Computed values

Calculations on V6O5F19 [P1] with r2SCAN+U+rVV10 yield an effective mass of electrons in the layer plane of 6.2 m_e, a me* (DOS) of 11 m_e, a NC (300 K) of 9e+20 cm^-3, an energy of the next same-spin conduction band above the lowest conduction band of 0.02 eV, a hole mass of 14 m_e and an in-plane hole effective mass m*h,∥ of 9.0 m_e.
Calculations on TlCdBr₂F [P2₁/m] with r2SCAN+rVV10 yield an effective mass of electrons in the layer plane of 0.39 m_e, a me* (DOS) of 1.2 m_e, a NC (300 K) of 3.3e+19 cm^-3, a CB1–CB2 separation of 0.19 eV, a hole mass of 2.2 m_e and an in-plane hole effective mass m*h,∥ of 1.6 m_e.